Crystal & Symmetry & Functional & Conventional cell volume (Z = 3) [Å³] \\
\hline
CaZnTe2 & P-31m & r²SCAN+SOC & 342.4 \\